Computed values

Task: estimate the PBEsol result for HgGeN₂ (P3m1, trigonal).
Answer: volume of the unit cell 54.91 Å³ and number of formula units Z 1

Q: What does HSE06+D3 give for BeTl₂Se₂ (Ibam, orthorhombic)?
A: The volume of the unit cell (20 atoms) is 500.8 Å³.

Task: estimate the PET-MAD-S 1.6 (machine-learned potential) result for Ir₆HfZr (P4/mmm, tetragonal).
Answer: volume of the unit cell 123.4 Å³ and number of formula units Z 1

Task: estimate the PET-MAD-S 1.6 (machine-learned potential) result for L10 InMg.
Answer: volume of the unit cell (Z = 1) 44.79 Å³

Task: estimate the r2SCAN result for Tl₂GeO₃ (Cc, monoclinic).
Answer: volume of the unit cell (48 atoms) 892.8 Å³

Q: What does r2SCAN+U give for MnCrOF2 (P-1)?
A: The volume of the unit cell (Z = 2) is 133.6 Å³.

Task: estimate the r2SCAN+SOC result for Cs₂TeCl₄Br₂ (I4/mmm, tetragonal).
Answer: volume of the unit cell (Z = 2) 621.6 Å³

Task: estimate the r2SCAN result for AlGa₄P₂Sb₃ (R3m, rhombohedral).
Answer: volume of the unit cell (hexagonal axes, 30 atoms) 759.4 Å³

Q: What does r2SCAN+D3(BJ) give for Cd₄ZnSc₆Si (Amm2, orthorhombic)?
A: The volume of the unit cell (24 atoms) is 482.5 Å³.

Q: What does optB88-vdW give for TaNaOCl₄ (C2/m, monoclinic)?
A: The volume of the unit cell (Z = 2) is 312.0 Å³.

Q: What does r2SCAN give for Pd₂PtHf (I4/mmm, tetragonal)?
A: The volume of the unit cell is 128.0 Å³ and the number of atoms in the cell is 8.

Task: estimate the r2SCAN result for Zn₂CuSc (Fm-3m, cubic).
Answer: volume of the unit cell (Z = 4) 238.1 Å³

Task: estimate the r2SCAN+rVV10 result for ordered Sc₀.₇₅Al₀.₂₅N (Cmmm, orthorhombic).
Answer: volume of the unit cell (16 atoms) 170.7 Å³ and volume per atom 10.67 Å³

Q: What does PBE give for Ag₂ClBr (P4/nmm, tetragonal)?
A: The volume of the unit cell is 188.6 Å³ and the number of formula units Z is 2.

Q: What does PET-OMat-S (machine-learned potential) give for BaSi (Cmcm, orthorhombic)?
A: The volume of the unit cell is 255.9 Å³ and the number of formula units Z is 4.

Task: estimate the GFN1-xTB (tight binding) result for ordered InP₀.₇₅As₀.₂₅ (Amm2, orthorhombic).
Answer: volume of the unit cell 430.6 Å³ and number of atoms in the cell 16

Q: What does HSE06 give for ZnSiO₃ (Pnc2, orthorhombic)?
A: The volume of the unit cell (Z = 4) is 172.9 Å³.

Q: What does r2SCAN give for SrAuAl (Pnma)?
A: The volume of the unit cell is 282.9 Å³ and the number of atoms in the cell is 12.

Q: What does r2SCAN+U+rVV10 give for FeO (C2/c, monoclinic)?
A: The volume of the unit cell is 81.44 Å³ and the number of atoms in the cell is 8.

Task: estimate the LDA result for CdMg₂O₃ (Immm, orthorhombic).
Answer: volume of the unit cell (Z = 2) 125.6 Å³

Task: estimate the r2SCAN result for GaInLa₂O₆ (R-3, rhombohedral).
Answer: volume of the unit cell (hexagonal axes) 387.3 Å³, number of atoms in the cell 30 and volume per atom 12.91 Å³

Q: What does rVV10 give for AlAsSiSe (P3m1)?
A: The volume of the unit cell is 98.52 Å³ and the number of atoms in the cell is 4.

Q: What does HSEsol give for orthorhombic GeSe?
A: The volume of the unit cell is 179.8 Å³ and the number of formula units Z is 4.

Task: estimate the rev-vdW-DF2 result for LiSnAs (R-3m).
Answer: volume of the unit cell (hexagonal axes, Z = 6) 420.6 Å³ and volume per atom 23.37 Å³

Task: estimate the rev-vdW-DF2 result for WMoHf₂S₄Te₄ (Cm, monoclinic).
Answer: volume of the unit cell 559.1 Å³ and number of formula units Z 2

Task: estimate the r2SCAN result for PbBaSO₅ (Cm, monoclinic).
Answer: volume of the unit cell 534.7 Å³ and number of atoms in the cell 32

Q: What does PBE give for ZnMnOTe (P3m1, trigonal)?
A: The volume of the unit cell (Z = 1) is 82.72 Å³.

Task: estimate the HSE06 result for BiHgP (R3m, rhombohedral) (remark: doubtful: it relaxed to a cell whose proportions differ from the given one's by over 8%).
Answer: volume of the unit cell (hexagonal axes) 285.8 Å³, number of atoms in the cell 9 and volume per atom 31.76 Å³

Q: What does r2SCAN give for Ga₆Ir₇Er₄ (Im-3m, cubic)?
A: The volume of the unit cell is 574.3 Å³, the number of atoms in the cell is 34 and the volume per atom is 16.89 Å³.

Task: estimate the GFN1-xTB (tight binding) result for AlGa₂As₃ (I-4m2, tetragonal).
Answer: volume of the unit cell (12 atoms) 278.6 Å³

Q: What does r2SCAN give for Ta₃AlSr₂O₁₁ (R-3c, rhombohedral)?
A: The volume of the unit cell (hexagonal axes) is 1200 Å³, the number of formula units Z is 6 and the volume per atom is 11.76 Å³.

Q: What does r2SCAN+rVV10 give for In₂Ge₂Te₅ (P1, triclinic)?
A: The volume of the unit cell (Z = 8) is 2305 Å³.